r²SCAN predicts that Ba(PF6)F (space group P-1) has an rms deviation of fluorine atoms from their equilibrium positions along one axis at 0 K of 6.9 pm, an rms deviation of fluorine atoms from their equilibrium positions along one axis at 300 K of 15.5 pm, an rms deviation of phosphorus atoms from their equilibrium positions along one axis at 0 K of 4.7 pm, an rms deviation of phosphorus atoms from their equilibrium positions along one axis at 300 K of 11.4 pm, an rms deviation of barium atoms from their equilibrium positions along one axis at 0 K of 4.1 pm and an rms deviation of barium atoms from their equilibrium positions along one axis at 300 K of 11.7 pm.